compound & symmetry & method & magnitude of the largest Ti magnetic moment within atomic spheres [μ_B] \\
\hline
RbNa2TiF6 & Pnnm & hybrid DFT (HSE06) & 0.73 \\